Simulation summary

Task: estimate the PBEsol result for Pt2NCl (P-4m2, no. 115).
Answer: unit-cell volume (Z = 1) 59.87 Å³

Q: What does r²SCAN give for Ca7Cu16ZnS16 (C2)?
A: The unit-cell volume (80 atoms) is 1353 Å³.

Q: What does PET-OMat-S (machine-learned potential) give for MnCu4In (F-43m)?
A: The unit-cell volume (24 atoms) is 338.9 Å³.

Task: estimate the SG4 result for TaSrN2 (R-3m, no. 166).
Answer: unit-cell volume (hexagonal axes, 12 atoms) 155.2 Å³

Task: estimate the MACE-MPA-0 (machine-learned potential) result for Mn5CdS (P4/mmm).
Answer: unit-cell volume (7 atoms) 97.21 Å³ and volume per atom 13.89 Å³

Task: estimate the SevenNet-l3i5 (machine-learned potential) result for La2Sr3BaO6 (C2, no. 5).
Answer: unit-cell volume 433.4 Å³ and number of atoms in the cell 24

Q: What does PBE give for Zn2Cd2SeTe3 (Pmm2, no. 25)?
A: The unit-cell volume is 249.1 Å³ and the number of atoms in the cell is 8.

Task: estimate the PBEsol result for Pb5S4Se (I4/m, no. 87).
Answer: unit-cell volume 524.7 Å³, number of formula units Z 2 and volume per atom 26.24 Å³

Q: What does PBE+D3(BJ) give for AlInCu2S4 (I-4, no. 82)?
A: The unit-cell volume is 315.9 Å³, the number of formula units Z is 2 and the volume per atom is 19.75 Å³.

Task: estimate the r2SCAN+rVV10 result for GeSe (Cmc2_1, no. 36).
Answer: unit-cell volume (Z = 4) 182.6 Å³ and volume per atom 22.83 Å³

Q: What does HSE06 give for Sr2BaO3 (P-3m1, no. 164)?
A: The unit-cell volume (Z = 1) is 110.5 Å³ and the volume per atom is 18.42 Å³.

Task: estimate the r²SCAN result for cubic ZrMgF6.
Answer: unit-cell volume 508.2 Å³ and number of atoms in the cell 32

Q: What does PET-OMat-S (machine-learned potential) give for Pd2GeSi (P4/mmm, no. 123)?
A: The unit-cell volume is 61.51 Å³ and the number of formula units Z is 1.

Q: What does r²SCAN give for HfBi2CaO6 (R3, no. 146)?
A: The unit-cell volume (hexagonal axes) is 449.4 Å³, the number of atoms in the cell is 30 and the volume per atom is 14.98 Å³.

Task: estimate the r2SCAN0 result for PbTlI3 (Cmcm, no. 63).
Answer: unit-cell volume (20 atoms) 843.0 Å³ and volume per atom 42.15 Å³

Task: estimate the HSEsol result for AgCsBr3 (I4/mmm, no. 139).
Answer: unit-cell volume 642.2 Å³ and number of formula units Z 4

Task: estimate the r2SCAN+rVV10 result for AuSbTe3 (P-1, no. 2).
Answer: unit-cell volume 1444 Å³ and number of formula units Z 10

Q: What does r2SCAN+rVV10 give for Cu4Ru5Nb3 (Pmmm, no. 47)?
A: The unit-cell volume (12 atoms) is 164.8 Å³.

Q: What does r²SCAN give for Pb2SSe (P4/nmm, no. 129)?
A: The unit-cell volume (8 atoms) is 224.9 Å³.

Q: What does rVV10 give for Pt2HfS2Se4 (Cm, no. 8)?
A: The unit-cell volume (18 atoms) is 405.1 Å³.

Task: estimate the r²SCAN result for Ti2ScN (Cmmm, no. 65).
Answer: unit-cell volume (8 atoms) 121.0 Å³ and volume per atom 15.12 Å³

Q: What does r²SCAN give for ScBiGeTe4 (P2_1/m, no. 11)?
A: The unit-cell volume (Z = 2) is 474.7 Å³ and the volume per atom is 33.91 Å³.

Q: What does PET-OMAD-S (machine-learned potential) give for Mo3Hf2Si4 (P2_1/c, no. 14)?
A: The unit-cell volume is 273.7 Å³ and the number of atoms in the cell is 18.

Q: What does r²SCAN give for HfSi3 (Cmcm)?
A: The unit-cell volume (16 atoms) is 258.1 Å³.